Calculated properties

formula	space group	theory	n(0)	ε∞	refractive index at a wavelength of 589 nm	static electronic birefringence	birefringence value (Δn) at λ = 589 nm	νd
BaFeO2Br	C2/m	r²SCAN+U shifted to the HSE06 gap	1.90	3.61	1.96	0.112	0.138	21